DFT results

Formula & Symmetry & System & Method & Result \\
\hline
Sr3GeSe4 & Pmm2 & - & HSE06 & computed band gap 1.71 eV \\
tetragonal BaY$_2$PdO$_5$ & P4/mbm & at 300 K & r2SCAN & lattice thermal conductivity κ$_L$ 3.2 W m⁻¹ K⁻¹; isotope-pure lattice thermal conductivity (LTC) 3.2 W m⁻¹ K⁻¹; lattice thermal conductivity at a grain size of 100 nm 2.7 W m⁻¹ K⁻¹; lattice heat diffusivity 1.3 mm²/s; C$_V$/V 2.49 MJ/(m³ K); heat-capacity-weighted anharmonic linewidth-to-frequency ratio in percent 3.2 \\
Hg2Zn5Te7 & I-4m2 & - & PBEsol & hole effective mass m$_h$* harmonically averaged over directions 0.115 m_e; G$_{Hill}$ 20.43 GPa; modulus of elasticity (Hill average) 53.64 GPa; c$_{11}$ 79.55 GPa; c$_{12}$ 23.91 GPa \\
Cmcm InPO4(011) on Fm-3m PbTe(100) & - & - & r2SCAN+rVV10 with HSE06 band edges & valence band discontinuity ΔE$_v$ (positive if higher in InPO$_4$) -3.13 eV \\
rhombohedral Mg$_3$InAsSe$_3$ & R3m & - & TASK & computed TASK lowest direct band gap minus fundamental band gap 0.00 eV \\
SrPd2Ge2 & I4/mmm & - & r2SCAN & C11 143 GPa; C12 41.1 GPa; C13 67.2 GPa; C33 115 GPa; C44 39.7 GPa; C66 24.3 GPa \\
tetragonal Fe$_3$CoAl$_4$ & P4/mmm & (001)-oriented surface, Fe-terminated, with Al and Co beneath & r2SCAN & work function 4.32 eV \\
monoclinic Na$_2$SrCoV$_2$O$_8$ & P2$_1$/c & - & HSE06 & computed band gap 3.78 eV \\